Simulation summary

Q: What does DFT-r2SCAN give for Sn2Nb3Ta3 (space group R32)?
A: The volume of the conventional unit cell (hexagonal axes) is 446.4 Å³ and the number of atoms in the cell is 24.

Q: What does DFT-PBEsol give for Na2SeO3 (space group P321)?
A: The volume of the conventional unit cell (12 atoms) is 169.8 Å³.